Calculated properties

With HSE06, we obtain for KNaF2 (I41/amd) a cell volume V of 258.4 Å³ and a number of formula units Z of 4. Calculations on PbSi4C5 (P3m1, No. 156) with PBEsol yield a volume of the unit cell (Z = 1) of 117.0 Å³. With PBE+U, we obtain for VNb2O7 (Cm, No. 8) a unit-cell volume of 832.2 Å³ and a number of atoms in the cell of 60. Calculations on Ni3Sn2Sb2 (C2/m) with optB88-vdW yield a unit cell volume (14 atoms) of 266.6 Å³.